Calculations on monoclinic CeMoO₄Cl [Pc] with r²SCANh yield a site-resolved spin magnetic moment of Ce of 0.95 μB and a site-resolved spin magnetic moment of Mo of 0.00 μB.
Calculations on Zr2RuZn3 [R-3m] with r²SCAN yield a zirconium electric field gradient (V_zz) of 5.10 ×10²¹ V/m², a quadrupole asymmetry parameter for zirconium of 0.00, a Zr quadrupolar coupling constant C_Q (absolute value) of 21.7 MHz, a highest Zr NQR frequency of 6.51 MHz, a ruthenium electric field gradient (V_zz) of 4.59 ×10²¹ V/m² and a quadrupole asymmetry parameter for ruthenium of 0.00.
With PET-MAD-S 1.6 (machine-learned potential), we obtain for hexagonal BaAuIn [P6̄m2] a lowest optical-branch frequency at the BZ center (negative for an imaginary mode) of 63.57 cm^-1.
With r²SCAN, we obtain for Y2RhSn2 [C2/m] an unscreened plasma frequency of 2.81 eV, a r.m.s. Fermi speed of 3.89 ×10⁵ m/s, a bulk resistivity × electron mean free path of 26.4 ×10⁻¹⁶ Ω m², a lowest plasma frequency ω_p of 2.23 eV, a plasma frequency along the direction where it is highest of 3.43 eV and a product of bulk resistivity and mean free path (ρ_0λ) along the optimal axis of 20.0 ×10⁻¹⁶ Ω m².
Calculations on Ca2GeS4 [P21] with r²SCAN yield an electron DOS effective mass of 1.0 m₀, an electron effective density of states (Nc) at 300 K of 2.5e+19 cm⁻³, an energy separation to the next conduction band of 0.19 eV, a hole effective mass m_p* of 1.5 m₀, a DOS effective mass m*_DOS (holes) of 2.5 m₀ and an effective density of states in the valence band at 300 K of 9.8e+19 cm⁻³.
With PET-OMAD-S (machine-learned potential), we obtain for tetragonal SrCu₂SiS₄ [I4̄2m] an E_f of -0.92 eV per atom.
Calculations on FeCrO2F2 [Pmm2] with r²SCAN+U+rVV10 yield an iron electric field gradient (V_zz) of 2.62 ×10²¹ V/m², a quadrupole asymmetry parameter for iron of 0.31, a chromium electric field gradient (V_zz) of -2.68 ×10²¹ V/m², a quadrupole asymmetry parameter for chromium of 0.71, a Cr quadrupolar coupling constant C_Q (absolute value) of 9.71 MHz and a highest Cr NQR frequency of 5.25 MHz.
Calculations on tetragonal B₂SeS₂ [I4₁md] with r²SCAN + SOC yield a valence-band spin-splitting energy of 0.00 meV, a conduction-band spin splitting of 0.00 meV and a SOC-induced spin-splitting parameter α (conduction band) of 0.10 eV Å.
Calculations on trigonal Hg₃Zn₅S₅Se₃ [P3m1] (+1% biaxial strain in the (0001) plane, other dimensions held) with GGA-PBEsol yield an E_strain of 1.677 meV per atom and a direction-averaged in-plane stress σ_ip (positive for tension) of 1.331 GPa.
With r²SCAN, we obtain for tetragonal MgLi₂SiSe₄ [I4̄2m] a calculated band-gap energy of 2.86 eV.
With HSE06 + SOC, we obtain for monoclinic AgHg₂InS₄ [Cm] an intrinsic conductivity normalised by the scattering time τ along the axis of highest σ at 600 K of 0.0066 ×10¹⁸ per Ω m s, an intrinsic conductivity normalised by the scattering time τ along the axis of highest σ at 900 K of 0.11 ×10¹⁸ per Ω m s, a σ/τ (no doping, second principal direction, T = 600 K) of 0.0051 ×10¹⁸ per Ω m s, a σ/τ (no doping, second principal direction, T = 900 K) of 0.087 ×10¹⁸ per Ω m s, an intrinsic conductivity per relaxation time σ/τ at 600 K along the least conductive axis of 0.0047 ×10¹⁸ per Ω m s and an intrinsic conductivity per relaxation time σ/τ at 900 K along the least conductive axis of 0.081 ×10¹⁸ per Ω m s.
With r²SCAN, we obtain for tetragonal VMo₄Ir₅ [P4/mmm] a calculated SOC-corrected band gap of 0.00 eV.